Q: What does r²SCAN+U give for Li4PbCoO6 (space group C2)?
A: The electron density of states mass is 5.1 m_e, the effective density of conduction states at 300 K is 2.9e+20 per cm³, the distance to the next conduction band of its spin is 0.22 eV, the hole mass is 2.8 m_e, the hole density of states mass is 3.7 m_e and the effective density of valence states at 300 K is 1.8e+20 per cm³.

Task: estimate the r2SCAN result for calcium ferrite-type CaAl2O4.
Answer: electron density of states mass 1.1 m_e, effective density of conduction states at 300 K 2.9e+19 per cm³, distance to the next conduction band 0.21 eV, hole mass 2.3 m_e, hole density of states mass 3.2 m_e and effective density of valence states at 300 K 1.5e+20 per cm³

Q: What does r²SCAN+rVV10 give for Tb2TeSe2 (space group Immm)?
A: The electron density of states mass is 0.50 m_e, the effective density of conduction states at 300 K is 8.8e+18 per cm³, the distance to the next conduction band is 0.82 eV, the hole mass is 0.52 m_e, the hole density of states mass is 1.1 m_e and the effective density of valence states at 300 K is 3e+19 per cm³.

Q: What does r2SCAN give for MgRhAsO6 (space group P-31c)?
A: The electron density of states mass is 16 m_e, the effective density of conduction states at 300 K is 1.6e+21 per cm³, the distance to the next conduction band of its spin is 0.00 eV, the hole mass is 1.3 m_e, the hole density of states mass is 2.9 m_e and the effective density of valence states at 300 K is 1.2e+20 per cm³.

Q: What does r²SCAN+rVV10 give for KLiTlBr3 (space group P21/m)?
A: The electron density of states mass is 1.4 m_e, the effective density of conduction states at 300 K is 4.2e+19 per cm³, the distance to the next conduction band is 0.57 eV, the hole mass is 9.0 m_e, the hole density of states mass is 11 m_e and the effective density of valence states at 300 K is 9.4e+20 per cm³.

Task: estimate the r2SCAN result for cubic Rb2KYF6.
Answer: electron density of states mass 0.54 m_e, effective density of conduction states at 300 K 9.9e+18 per cm³, distance to the next conduction band 2.25 eV, hole mass 7.8 m_e, hole density of states mass 26 m_e and effective density of valence states at 300 K 3.3e+21 per cm³

Q: What does r2SCAN give for Sr2GdRuO6 (space group C2/m)?
A: The electron density of states mass is 1.8 m_e, the effective density of conduction states at 300 K is 6e+19 per cm³, the distance to the next conduction band of its spin is 0.41 eV, the hole mass is 3.6 m_e, the hole density of states mass is 5.6 m_e and the effective density of valence states at 300 K is 3.3e+20 per cm³.

Task: estimate the r²SCAN+rVV10 result for BaSiP2 (space group C2/c).
Answer: electron density of states mass 0.44 m_e, effective density of conduction states at 300 K 7.3e+18 per cm³, distance to the next conduction band 0.27 eV, hole mass 2.1 m_e, hole density of states mass 6.7 m_e and effective density of valence states at 300 K 4.4e+20 per cm³

Task: estimate the r2SCAN result for silver metaantimonate (space group C2/m).
Answer: electron density of states mass 0.28 m_e, effective density of conduction states at 300 K 3.8e+18 per cm³, distance to the next conduction band 4.27 eV, hole mass 1.4 m_e, hole density of states mass 3.9 m_e and effective density of valence states at 300 K 2e+20 per cm³

Task: estimate the r²SCAN+rVV10 result for Cs2ThBr6 (space group P-3m1).
Answer: electron density of states mass 18 m_e, effective density of conduction states at 300 K 1.9e+21 per cm³, distance to the next conduction band 0.09 eV, hole mass 2.4 m_e, hole density of states mass 4.8 m_e and effective density of valence states at 300 K 2.6e+20 per cm³

Task: estimate the r²SCAN+rVV10 result for K4VS4 (space group P42/nmc).
Answer: electron density of states mass 4.3 m_e, effective density of conduction states at 300 K 2.3e+20 per cm³, distance to the next conduction band of its spin 0.00 eV, distance to the conduction bottom of the other spin 0.77 eV, hole mass 11 m_e and hole density of states mass 8.9 m_e

Task: estimate the r2SCAN result for MgSc2S4 (space group Fd-3m).
Answer: electron density of states mass 0.65 m_e, effective density of conduction states at 300 K 1.3e+19 per cm³, distance to the next conduction band 0.10 eV, hole mass 1.1 m_e, hole density of states mass 2.5 m_e and effective density of valence states at 300 K 9.9e+19 per cm³

Q: What does r²SCAN+rVV10 give for C12H18N4Se2 (space group C2/c)?
A: The electron density of states mass is 2.3 m_e, the effective density of conduction states at 300 K is 8.7e+19 per cm³, the distance to the next conduction band is 0.00 eV, the hole mass is 2.3 m_e, the hole density of states mass is 2.3 m_e and the effective density of valence states at 300 K is 8.7e+19 per cm³.

Task: estimate the r2SCAN result for MgZrRuSn (space group F-43m).
Answer: electron density of states mass 1.7 m_e, effective density of conduction states at 300 K 5.8e+19 per cm³, distance to the next conduction band 0.36 eV, hole mass 0.67 m_e, hole density of states mass 2.6 m_e and effective density of valence states at 300 K 1.1e+20 per cm³

Q: What does r2SCAN give for Al7S10 (space group R32)?
A: The electron density of states mass is 1.8 m_e, the effective density of conduction states at 300 K is 5.9e+19 per cm³, the distance to the next conduction band is 0.15 eV, the hole mass is 4.4 m_e, the hole density of states mass is 9.2 m_e and the effective density of valence states at 300 K is 7e+20 per cm³.

Task: estimate the r²SCAN+U result for Ni2Mo3O8 (space group P63mc).
Answer: electron density of states mass 17 m_e, effective density of conduction states at 300 K 1.8e+21 per cm³, distance to the next conduction band of its spin 0.00 eV, hole mass 3.7 m_e, hole density of states mass 5.4 m_e and effective density of valence states at 300 K 3.2e+20 per cm³